Simulation summary

r2SCAN meta-GGA run on cubic Fe1 Sn1 V6 [Pm-3] finished: shear modulus of elasticity = 78 GPa
r2SCAN+rVV10 run on trigonal Bi2 Sb1 Te3 [P-3m1] finished: antimony electric field gradient (Vzz) = -7.05 ×10²¹ V/m², ηQ(Sb) = 0.00, size of the Sb NMR quadrupolar coupling CQ = 92.6 MHz, highest NQR transition frequency for Sb = 27.8 MHz
r2SCAN+rVV10 run on tetragonal Ba1 Pd2 Sb2 [I4/mmm] finished: R at λ = 450 nm = 38 %, R at λ = 550 nm = 42 %, R at λ = 633 nm = 44 %, R at λ = 650 nm = 45 %
r2SCAN meta-GGA run on tetragonal Cu1 Hf2 Nb1 [P4/mmm] finished: plasma frequency ωp = 5.28 eV, rms Fermi velocity ⟨v_F²⟩^(1/2) = 4.36 ×10⁵ m/s, λ × ρ0 = 8.10 ×10⁻¹⁶ Ω m², min. plasma freq. = 4.31 eV, largest principal plasma frequency = 5.71 eV, resistivity–mean free path product along the best axis = 6.97 ×10⁻¹⁶ Ω m²